Simulation summary

IrPdNi4Ge4Si2 (I4mm) (+2.4% biaxial strain in the (100) plane, other dimensions held) was studied in DFT (PBEsol), where its density of states within about 0.4 eV of the Fermi level equals 0.504 states/eV per atom, its energy relative to the unstrained cell equals 17.36 meV/atom and its mean in-plane stress, positive in tension equals 7.927 GPa. Aluminum substituting for magnesium in güggenite (MgCu2O3) (substituted fraction x = 1/8) was studied in DFT (PBEsol), where its density of states within about 0.4 eV of the Fermi level equals 0.403 states/eV per atom. gamma-MoC (P-6m2) was studied in optB88-vdW, where its density of states within about 0.4 eV of the Fermi level equals 0.239 states/eV per atom. trigonal HfV3In2C2 (P3m1) was studied in DFT (PBEsol), where its density of states within about 0.4 eV of the Fermi level equals 0.628 states/eV per atom. Within DFT (r2SCAN), tetragonal CaYSe2 (P4/mmm) is found to have a density of states within about 0.4 eV of the Fermi level of 0.297 states/eV per atom. Within DFT (r2SCAN), ZrPtNiZn (Imm2) is found to have a density of states within about 0.4 eV of the Fermi level of 0.621 states/eV per atom and a highest zone-centre vibration of the computed cell of 214.4 cm⁻¹. Cd substituting for Au (10-fold site) in Au2Cu2Sn (I4mm) (1 in 10) was studied in DFT (r2SCAN), where its density of states within about 0.4 eV of the Fermi level equals 0.284 states/eV per atom. HfTi2Se6 (P-31m) (P-31m order with 67% unlike pairs) was studied in v2-sregTM, where its density of states within about 0.4 eV of the Fermi level equals 0.284 states/eV per atom. tetragonal YCoAl5 (P4/mmm) was studied in DFT (r2SCAN), where its density of states within about 0.4 eV of the Fermi level equals 0.287 states/eV per atom. Within DFT (PBEsol), gold substituting for nickel in triclinic MnFePt2Ni2 (P1) (substituted fraction x = 1/8) is found to have a density of states within about 0.4 eV of the Fermi level of 1.273 states/eV per atom, a spin polarisation near the Fermi level of -0.38 %, a net spin moment of the cell of 0.306 μB and a largest spin moment on one atom of 3.151 μB. hexagonal TaWMo2Co12 (P-6m2) ((0001) in-plane biaxial strain of +2%) was studied in DFT (r2SCAN), where its density of states within about 0.4 eV of the Fermi level equals 0.684 states/eV per atom, its spin polarisation near the Fermi level equals -3.04 %, its largest spin moment on one atom equals 0.660 μB, its energy relative to the unstrained cell equals 14.83 meV/atom and its mean in-plane stress, positive in tension equals 10.38 GPa. Within DFT (r2SCAN), orthorhombic Fe14AlSi (Cmmm) is found to have a density of states within about 0.4 eV of the Fermi level of 0.614 states/eV per atom, a spin polarisation near the Fermi level of -37.81 % and a largest spin moment on one atom of 2.831 μB. Ni substituting for Al (13-fold site) in LaIr2PdAl4 (R-3m) (1 in 16) was studied in r2SCAN+rVV10+SOC, where its density of states within about 0.4 eV of the Fermi level equals 0.414 states/eV per atom. trigonal Ti5S6Te4 (P3m1) was studied in rev-vdW-DF2, where its density of states within about 0.4 eV of the Fermi level equals 0.520 states/eV per atom. Eu substituting for Ba in Ba2ScRuO6 (Fm-3m) (1 in 6) was studied in hybrid DFT (HSE06) (remark: not the ground state), where its density of states within about 0.4 eV of the Fermi level equals 0.115 states/eV per atom, its spin polarisation near the Fermi level equals -19.11 %, its net spin moment of the cell equals 15.6 μB and its largest spin moment on one atom equals 6.768 μB. Palladium substituting for tantalum in trigonal TaSi2 (P3112) (substituted fraction x = 1/9) was studied in hybrid DFT (HSE06), where its density of states within about 0.4 eV of the Fermi level equals 0.239 states/eV per atom. Within optB88-vdW, Sn substituting for Sb (4-fold site) in Sr2Ir4InSb3 (C222) (1 in 9) is found to have a density of states within about 0.4 eV of the Fermi level of 0.591 states/eV per atom. A neutral rhodium vacancy (next to 7 Pt, 4 Rh and 1 Ta) in orthorhombic TaRh6Pt5 (Cmmm) (36 atoms per supercell) was studied in OFR2, where its density of states within about 0.4 eV of the Fermi level equals 1.162 states/eV per atom. rhombohedral Hf3ZrC2 (R-3m) was studied in r2SCAN+SOC, where its density of states within about 0.4 eV of the Fermi level equals 0.534 states/eV per atom. trigonal Mg2Au4AlGa (P-3m1) (m/n superlattice, m = 1, n = 1) was studied in DFT (r2SCAN), where its density of states within about 0.4 eV of the Fermi level equals 0.209 states/eV per atom. A neutral vanadium-on-tungsten antisite (next to 5 V and 9 W) in tetragonal V3W5 (P4/mmm) (32 atoms per supercell) was studied in DFT (r2SCAN), where its density of states within about 0.4 eV of the Fermi level equals 0.668 states/eV per atom. Within DFT (PBEsol), monoclinic CdZn2P2 (C2/m) is found to have a density of states within about 0.4 eV of the Fermi level of 0.151 states/eV per atom. Within DFT-LDA, cadmium substituting for gold in tetragonal Nb3Au (P4/mmm) (substituted fraction x = 1/8) is found to have a density of states within about 0.4 eV of the Fermi level of 0.898 states/eV per atom. Cadmium substituting for zinc in hexagonal Mn4ZnN3 (P63/mmc) (25% Cd doping) was studied in DFT (r2SCAN), where its density of states within about 0.4 eV of the Fermi level equals 0.466 states/eV per atom, its spin polarisation near the Fermi level equals 15.26 %, its net spin moment of the cell equals 58.28 μB and its largest spin moment on one atom equals 3.593 μB.